DFT results

Sb(0001)/LiF(001) | r2SCAN+rVV10 (remark: this method failed a lab check: a work of adhesion's change between two substrates) | ideal work of separation (W_sep) 0.190 J m⁻² | work of adhesion W_ad (at most 2γ_metal) 0.190 J m⁻² | Young–Dupré contact angle 112 deg
Bi₂SrZr (R-3m, No. 166) | r2SCAN+rVV10 | rigidity modulus 29.3 GPa | Young's modulus (Y) 74.1 GPa | transverse contraction ratio 0.26 | mass density 7.82 g/cm^3 | incompressibility K 52.2 GPa | universal anisotropy factor A_U 2.0
C₂H₃MnN₉O (P2₁/c, No. 14) | r2SCAN+rVV10 shifted to the HSE06 gap | n (λ = 589 nm, E at 19° to a) 1.60 | refractive index n along [010] at λ = 589 nm 1.90 | principal refractive index at 589 nm (axis inclined 45° to c) 1.93
CaFe₂O₁₄P₄ (P-1, No. 2) | r2SCAN+U | incompressibility 79 GPa
Al₈AsN₂P₄Sb (Fmm2, No. 42), +4.5% uniaxial strain parallel to [001] | GGA-PBEsol | mean atomic volume 19 A^3/atom
C₄H₅N₃Se₅ (P-1, No. 2) | rVV10 | mean atomic volume 16 A^3/atom
Ag₃Ti₄ (I4/mmm, No. 139) | r²SCAN | rigidity modulus 45.5 GPa | Young's modulus (Y) 121 GPa | transverse contraction ratio 0.33 | mass density 7.14 g/cm^3 | incompressibility K 116 GPa | universal anisotropy factor A_U 1.6
K₆MnTe₄ (P6₃mc, No. 186) | HSE | calculated energy gap 2.5 eV
Hf3Zr3NiSn2 (P-62m) | r²SCAN | average Bader volume per Hf atom 18.7 Å^3 | average Bader volume per Zr atom 17.7 Å^3 | average Bader volume per Ni atom 21.5 Å^3 | average Bader volume per Sn atom 29.6 Å^3
Mn₆RhRu (P4/mmm, No. 123) | r²SCAN | interband ε_2 at 3 eV 18 | interband ε_2 at 5 eV 9.2
CuLa₄Pd₁₂ (Im-3m, No. 229) | r²SCAN | rigidity modulus 33.1 GPa | Young's modulus (Y) 90.9 GPa | transverse contraction ratio 0.37 | mass density 10 g/cm^3 | incompressibility K 121 GPa | universal anisotropy factor A_U 0.04
CsCl-type RbI (Pm-3m) | r2SCAN+rVV10 shifted to the HSE06 gap | long-wavelength index of refraction 1.82 | electronic part of the relative permittivity (ε_el) 3.30 | RI at 589 nm 1.86 | Abbe number V_d 26 | absorption threshold for vertical transitions at α = 1 μm⁻¹ 4.85 eV | calculated absorption onset relative to the band gap 0.29 eV [measured: RbI (Fm-3m): electronic permittivity = 2.58 (squared refractive index extrapolated from visible to infinite wavelength); RbI (rock-salt, Fm-3m): refractive index = 1.6397 (at 656 nm)]
CaK₈Te₆ (I-42m, No. 121) | r2SCAN+rVV10 | mean atomic volume 36 A^3/atom
Cs2CaRuH6 (P-3m1) | r²SCAN | main component V_zz of the EFG tensor at Cs 11.7 ×10²¹ V/m² | asymmetry parameter η of the Cs EFG tensor 0.00 | Cs NQCC (absolute value) 0.967 MHz | highest Cs NQR frequency 0.207 MHz | main component V_zz of the EFG tensor at Ca -10.8 ×10²¹ V/m² | asymmetry parameter η of the Ca EFG tensor 0.00
cubic CoSi₂(110) on a cubic SiC₂N₄(110) substrate | r2SCAN+rVV10 (remark: this method failed a lab check: work of separation) | separation work 0.73 J m⁻²
cristobalite-like germanium diselenide (I-42d, No. 122) | r2SCAN+rVV10 | calculated minimum direct band gap 2.17 eV [measured: GeSe2 (P21/c): band gap = 2.5 eV (crystalline)]
half-Heusler LuNiSb (F-43m), holes | r2SCAN + spin-orbit coupling (remark: The undoped crystal's own electrons and holes change the coefficient by 10 μV/K or more up to 10¹⁸ per cm³ at 300 K, up to 10¹⁹ at 600 K and up to 10²⁰ at 900 K, and the second set's often at heavier doping and lower temperature too. Those values hang on the gap, and on giving electrons and holes the same relaxation time. HSE06 gives these bands a gap of 0.31 eV) | Seebeck coefficient S at T = 600 K and doping concentration 1e+18 cm⁻³ 88 uV/K | Seebeck coefficient S at T = 600 K and doping concentration 1e+19 cm⁻³ 230 uV/K | Seebeck coefficient S at T = 600 K and doping concentration 1e+20 cm⁻³ 183 uV/K | Seebeck coefficient S at T = 600 K and doping concentration 1e+21 cm⁻³ 57 uV/K
RbCuO2 (Cmcm), (010) surface, ending in Rb over 2 O, from the bulk band edges | r²SCAN | surface electron affinity 1.9 eV
BNaPt₃ (P6/mmm, No. 191) | r²SCAN | phonon energy at 50% accumulation of the 77 K electrical resistivity 10 meV
C₆H₆CuN₅ (Pmmn, No. 59) | r2SCAN+rVV10 | energy above the convex hull 281 meV atom⁻¹ | atomization energy per atom 4.81 eV/atom | mass density 1.70 g/cm^3
LaAlO₃ (lanthanum aluminate) (Cmcm, No. 63), La vacancy (V_La), Wyckoff position 4a (0, 0, 0) | HSE | trap level E_t − E_v (-1/-2) 1.70 eV | trap depth E_c − E_t (-1/-2) 4.38 eV | trap level E_t − E_v (-2/-3) 1.74 eV | trap depth E_c − E_t (-2/-3) 4.34 eV
HfNb₂O₁₀W (P4, No. 75), 10 GPa | DFT-LDA (remark: doubtful) | m_h* (harmonic average over directions) 0.578 m₀
HfIr₂Mg (Fm-3m, No. 225) | r²SCAN | ΔE_f -0.9 eV/atom
orthorhombic NiFe₂O₄(100) [spinel (110)]/cubic LiAlSi(110) | r2SCAN+rVV10 with HSE06 band edges | VBO (NiFe₂O₄ − LiAlSi) -1.41 eV | CBO (NiFe₂O₄ − LiAlSi) 0.64 eV
AlCa₂O₆Sb (P2₁/c, No. 14) | r²SCAN | mean net atomic charge of Ca from Bader analysis 1.60 e | mean net atomic charge of Al from Bader analysis 2.60 e | mean net atomic charge of Sb from Bader analysis 3.08 e | mean net atomic charge of O from Bader analysis -1.48 e
NdNi5Sn (P63/mmc) | r²SCAN | main component V_zz of the EFG tensor at Sn -10.8 ×10²¹ V/m² | asymmetry parameter η of the Sn EFG tensor 0.00
AuGeSe₃ (C2/m, No. 12) | r2SCAN+rVV10 | interband ε_2 at 3 eV 8.1 | interband ε_2 at 5 eV 10
As₂HgNa₄ (R-3m, No. 166), 300 K | r2SCAN+rVV10 | median mean free path (MFP) of heat-conducting phonons 24 nm | median phonon group velocity (heat-carrying modes) 1.8 km s⁻¹ | median lifetime of the phonons responsible for heat conduction 13 ps
CrMoP₂ (P-3m1, No. 164), 1/1 superlattice | GGA-PBEsol | density of electronic states g(E) within roughly 0.4 eV on either side of the Fermi level 0.551 states/eV per atom
C₁₂H₃₄B₁₂N₄ (P-1, No. 2) | r2SCAN+rVV10 | nearest-neighbour bond length d(C–H) 1.08 Å | nearest-neighbour bond length d(H–B) 1.20 Å | nearest-neighbour bond length d(C–N) 1.33 Å
CdN₃O₆Tl (R3, No. 146), H interstitial (Hᵢ), chemical potential limit: equilibrium with host decomposition phases | r2SCAN with HSE06 band edges | defect formation energy of the +1 charge state for E_F at the valence band edge 0.11 eV | defect formation energy of the 0 charge state for E_F at the valence band edge 2.07 eV | defect formation energy of the -1 charge state for E_F at the valence band edge 4.48 eV
CsNpSbO6 (Imma) | r²SCAN | magnitude of the spin contribution to the neptunium magnetic moment in the presence of SOC 0.94 μ_B